DFT results

- SiGe3N4O2 (space group P1): DFT-r2SCAN cell volume V (10 atoms) 127.1 Å³, volume per atom 12.71 Å³
- orthorhombic CrMnBi$_2$ (space group Pnnm, orthorhombic): SevenNet-l3i5 (machine-learned potential) cell volume V (Z = 2) 184.0 Å³
- rhombohedral NiPdO$_2$ (space group R$\bar{3}$m, rhombohedral): DFT-r2SCAN cell volume V (hexagonal axes, Z = 3) 127.9 Å³, volume per atom 10.66 Å³
- InGa4Al3SbAs7 (space group Pm): PET-OMat-S (machine-learned potential) cell volume V (16 atoms) 403.0 Å³
- tetragonal NbRu (space group P4/nmm, tetragonal): SevenNet-l3i5 (machine-learned potential) cell volume V 64.97 Å³, number of atoms in the cell 4
- orthorhombic Fe$_3$Ni$_2$ (space group Fmmm, orthorhombic): MACE-MPA-0 (machine-learned potential) cell volume V 232.6 Å³, number of atoms in the cell 20
- Ca6SnSiO2 (space group P4/mmm): DFT-PBEsol cell volume V 210.5 Å³, number of atoms in the cell 10, volume per atom 21.05 Å³
- rhombohedral FePd$_4$Si$_2$ (space group R$\bar{3}$m, rhombohedral): PET-OMat-S (machine-learned potential) cell volume V (hexagonal axes) 307.3 Å³, number of formula units Z 3, volume per atom 14.63 Å³
- Sc2HfSe4 (space group Cmmm): MS1 cell volume V 318.1 Å³, number of atoms in the cell 14, volume per atom 22.72 Å³
- rhombohedral MgAl$_2$PbO$_6$ (space group R3, rhombohedral): MACE-MPA-0 (machine-learned potential) cell volume V (hexagonal axes, 30 atoms) 313.4 Å³, volume per atom 10.45 Å³
- antiperovskite Mn3NiN (space group Pm-3m): DFT-r2SCAN cell volume V (Z = 1) 58.40 Å³
- LiBeSb (space group F-43m): r2SCAN+D3(BJ) cell volume V (12 atoms) 214.4 Å³
- monoclinic NiCoSnO$_5$ (space group P2$_1$/c, monoclinic): r2SCAN+U+rVV10 cell volume V 634.2 Å³, number of formula units Z 8
- triclinic MgCd$_2$ZnGe$_4$N$_8$ (space group P1, triclinic): HSE06+D3 cell volume V 191.8 Å³, number of atoms in the cell 16
- orthorhombic Sm$_4$Pt$_3$Zn (space group Pmm2, orthorhombic): DFT-r2SCAN cell volume V (8 atoms) 188.4 Å³
- rhombohedral Y$_3$Co$_7$Ir$_2$ (space group R$\bar{3}$m, rhombohedral): DFT-PBEsol cell volume V (hexagonal axes, Z = 3) 521.7 Å³